TiTaMo4 in Cmmm, (010) surface, 9.5 Å film | r2SCAN+SOC (remark: doubtful: it includes the strain energy of another functional's geometry) | specific surface energy 4.10 J m⁻²
Mg2CuNiGe2 in Ibam, (010) surface, 18.5 Å film | MACE-MPA-0 (machine-learned potential) | specific surface energy 0.66 J m⁻²
Ir2NiSi in I4/mcm, (101) surface plane, outermost layer Ir, subsurface NiSi | DFT-r2SCAN | specific surface energy 2.39 J m⁻²
Ag2CdSiTe2Se2 in C2, (100) surface plane | r2SCAN+rVV10 | specific surface energy 0.34 J m⁻²
Ga3BN4 in Cm, (010) surface | DFT-r2SCAN | specific surface energy 1.38 J m⁻²
NaNiO2 (sodium nickel oxide) in P3_121, (10-11) surface plane | DFT-r2SCAN (remark: may be polar) | specific surface energy 0.88 J m⁻²
ordered Na0.875Li0.125 in Fm-3m, (111) surface plane | DFT-r2SCAN | specific surface energy 0.24 J m⁻²
NaCl-type dysprosium monosulfide, (100) surface plane | DFT-r2SCAN | specific surface energy 0.67 J m⁻²
CaCrF5 in C2/c, (100) surface | DFT-r2SCAN | specific surface energy 0.67 J m⁻²
V8MoCr2 in C2/m, (40-1) surface plane | DFT-r2SCAN | specific surface energy 2.70 J m⁻²
Rb4KBaMg8Ga8(NO)F48·2H2O in P1, (1-11) surface plane | DFT-r2SCAN (remark: perhaps lowered by a distortion) | specific surface energy 0.52 J m⁻²
Cr3Si4 in I4/mmm, (110) surface plane, 10.7 Å thin film | PET-OMat-S (machine-learned potential) | specific surface energy 1.80 J m⁻²